Crystal; Symmetry; Method; Result
Ga3Al2N4P; R3m; HISS; unit cell volume (hexagonal axes, Z = 3) 368.2 Å³
Hf4ZrRh; P4/mmm; r2SCAN; "unit cell volume 124.5 Å³; number of atoms in the cell 6"
Tb7RhBr12; R-3; HSE06; unit cell volume (hexagonal axes, 60 atoms) 1997 Å³
RuGe; Pnma; PBEsol; "unit cell volume 115.9 Å³; number of formula units Z 4"
BaFe4B4; P42/n; r2SCAN; "unit cell volume 210.8 Å³; number of atoms in the cell 18"
TiTaWMo; Cmm2; PET-OMat-S (machine-learned potential); "unit cell volume (8 atoms) 132.4 Å³; volume per atom 16.56 Å³"
Ga5P2As2Sb; R3m; LDA; "unit cell volume (hexagonal axes) 667.8 Å³; number of atoms in the cell 30"
Ca2BiTaO6; Pmm2; PBEsol; "unit cell volume 163.1 Å³; number of atoms in the cell 10; volume per atom 16.31 Å³"
Ruddlesden-Popper Sr2MoO4; -; PET-OMat-S (machine-learned potential); unit cell volume (14 atoms) 208.9 Å³
Hf3NbO8; P-4m2; CHGNet 0.3.0 (machine-learned potential); unit cell volume (Z = 1) 135.0 Å³
Ag2As2S3TeSe2; Cm; PBE; "unit cell volume 509.5 Å³; number of formula units Z 2"
RbTl2NbSe4; I-42m; HSE06; unit cell volume (16 atoms) 539.5 Å³